[DFT-r2SCAN] Y11Mg9Ni4 [Cmmm]: E above hull = 5 meV/atom, cohesive energy (E_coh) = 3.51 eV/atom, density of states at the Fermi energy = 0.92 per eV per atom, Sommerfeld parameter γ from the bare DOS at E_F = 51.8 mJ/(mol K²), density = 4.04 g/cc
[PET-OMAD-S (machine-learned potential)] δ′-NbN [P63/mmc]: lowest zone-centre optic mode frequency (negative when imaginary) = 185.6 1/cm, directionally averaged linear coefficient of thermal expansion (CTE) at room temperature = 5.786 ×10⁻⁶ K⁻¹, basal-plane linear expansion coefficient α_⊥ at room temperature = 8.799 ×10⁻⁶ K⁻¹, linear thermal expansivity along c at room temperature = -0.240 ×10⁻⁶ K⁻¹, thermodynamic Grüneisen parameter γ_th at room temperature = 1.721, constant-pressure heat capacity (Cp) at room temperature = 37.70 J/(mol K) [experimental value: NbN (cubic, Fm-3m): linear thermal expansion coefficient 10.1 10⁻⁶/K (293 to 1273 K); NbN (fcc, Fm-3m): linear thermal expansion coefficient 10.1 10⁻⁶/K; NbN (phase not stated): linear thermal expansion coefficient 10.1 10⁻⁶/K (293 to 543 K), heat capacity 38.99 J/(mol K) (298.15 K)]